DFT results

Q: What does r²SCAN and r²SCAN+rVV10 give for trigonal ordered MgTe0.5Se0.5 [P3m1, #156] (remark: signs depend on the cell's orientation)?
A: The electrons' part of the Pockels coefficient (r33) is 0.74 pm/V, the electrons' part of the Pockels coefficient (r13) is -0.50 pm/V, the electrons' part of the Pockels coefficient (r22) is 0.15 pm/V and the electrons' part of the Pockels coefficient (r51) is -0.49 pm/V.